TlV6S8 in P-3, (11-20) slab by learned potential, on a structure that it relaxed and DFT didn't -> E_ads(H) from an ML potential on its own relaxed geometry without DFT relaxation -0.35 eV